{"compound": "intermetallic Cd2RuZn3", "space_group": "#166", "method": "PET-OMAD-S (machine-learned potential)", "Γ-point frequency of the computational cell's topmost phonon branch [cm-1]": 303.2}
{"compound": "beryllium cadmium selenide (BeCd3Se4)", "space_group": "#215", "method": "DFT (PBEsol)", "Γ-point frequency of the computational cell's topmost phonon branch [cm-1]": 431.7}